derived from G0W0@HSE06 predicts that chalcopyrite-type zinc silicon phosphide has a one-shot GW bandgap correction ΔEg on top of HSE06 of 0.35 eV.
r2SCAN shifted to the HSE06 gap + SOC gives Rb4PoSe [P4/mmm] a n(0) of 1.93, a clamped-ion dielectric permittivity ε(∞) of 3.71, a 589 nm refractive index of 2.15, a static electronic birefringence of 0.015, a birefringence Δn at 589 nm of 0.117 and a photon energy at which the direct absorption coefficient reaches 1 μm⁻¹ of 2.05 eV.